PBEsol predicts that HfTiC₂ (R3̄m, rhombohedral) has a unit-cell volume (hexagonal axes, 12 atoms) of 133.0 Å³.
r2SCAN gives Hf₂NbGa (Cmcm, orthorhombic) a cell volume V (16 atoms) of 302.9 Å³.
PBEsol gives elpasolite Cs₂NaLaBr₆ a unit-cell volume (Z = 4) of 1510 Å³.
r2SCAN predicts that TiRuO₄ (P4̄2₁m, tetragonal) has a cell volume V of 753.1 Å³ and a number of atoms in the cell of 72.
MACE-MPA-0 (machine-learned potential) gives Ti₅WRu₄ (P4/mmm, tetragonal) a cell volume of 148.5 Å³ and a number of formula units Z of 1.
PBE predicts that LiBaAs (P6̄m2, hexagonal) has a cell volume V (Z = 1) of 82.82 Å³.
PET-MAD (a learned potential that was trained on r2SCAN), at its own relaxed structure and not DFT's gives α-LiBO₂ a unit cell volume (16 atoms) of 147.0 Å³ and a volume per atom of 9.190 Å³.
optPBE-vdW predicts that Au2SnSb2 (C2/m) has a unit-cell volume (10 atoms) of 253.5 Å³ and a volume per atom of 25.35 Å³.
Stillinger-Weber (force field) predicts that ZnCdHg₂S₄ (I4̄, tetragonal) has a unit cell volume (16 atoms) of 378.5 Å³.
r2SCAN predicts that Cu₃TaO₄ (P1̄, triclinic) has a unit-cell volume of 208.5 Å³ and a number of atoms in the cell of 16.
PET-OMAD-S+D3(BJ) (machine-learned potential) predicts that SrTl2O2 (R-3m) has a volume of the conventional unit cell (hexagonal axes) of 290.0 Å³ and a number of atoms in the cell of 15.
r2SCAN gives BaSr4Zn2TiN6 (P4/nmm) a unit cell volume (28 atoms) of 511.0 Å³.